First-principles data

Q: What does r2SCAN+U give for βII-lithium manganese silicate (Li2MnSiO4)?
A: The C_V at 50 K is 12.8 J/(mol K), the C_V at 100 K is 42.4 J/(mol K), the C_V at 200 K is 100.8 J/(mol K), the C_V at 298 K is 136.0 J/(mol K), the C_V at 600 K is 178.4 J/(mol K) and the C_V at 1000 K is 191.2 J/(mol K).